First-principles data

At the PBEsol level, cubic InV₆Sb in Pm-3 shows a unit-cell volume (Z = 1) of 117.0 Å³.

At the MACE-MPA-0 (machine-learned potential) level, rhombohedral CdSnSSe in R3m shows a volume of the unit cell (hexagonal axes, 12 atoms) of 293.2 Å³.

At the r²SCAN level, Li2SrRuSi in Cmcm shows a unit cell volume of 497.0 Å³, a number of formula units Z of 4 and a volume per atom of 24.85 Å³.

According to LDA, rhombohedral SnCoF₆ in R-3 (remark: doubtful: it relaxed to a cell whose proportions differ from the given one's by over 8%) has a volume of the unit cell (hexagonal axes) of 277.1 Å³ and a number of atoms in the cell of 24.

At the r²SCAN level, KYC8O8 in P4/mcc shows a cell volume (36 atoms) of 444.6 Å³.

According to HSE06, tetragonal indium monotelluride has a cell volume of 530.1 Å³ and a number of atoms in the cell of 16.

According to PBEsol, monoclinic cobalt tantalate in C2/m has a conventional cell volume (Z = 2) of 215.5 Å³.

According to r²SCAN, tetragonal AlZnCo₂ in P4/mmm has a unit-cell volume (4 atoms) of 46.08 Å³ and a volume per atom of 11.52 Å³.

At the r²SCAN level, orthorhombic AlLa₃O₆ in Cmc2₁ shows a volume of the conventional unit cell (40 atoms) of 622.0 Å³.

At the PET-OMat-S+D3(BJ) (machine-learned potential) level, zircon-type dysprosium vanadate shows a unit cell volume (Z = 4) of 324.0 Å³.

According to optB88-vdW, rhombohedral AlBP₂ in R3m has a unit cell volume (hexagonal axes, 12 atoms) of 198.8 Å³.

At the r²SCAN level, tetragonal CuPd₂Hf in P4/mmm shows a conventional cell volume (4 atoms) of 62.41 Å³.